hexagonal Hf<sub>2</sub>V<sub>3</sub>Ge (space group P6<sub>3</sub>/mmc, hexagonal) by r2SCAN → energy above hull 41 meV/atom, cohesive energy 5.42 eV/atom, states at Fermi level 0.48 per eV per atom, unenhanced Sommerfeld coefficient 6.84 mJ/(mol K²), density 9.61 g/cm³, formation energy with spin-orbit coupling -0.320 eV/atom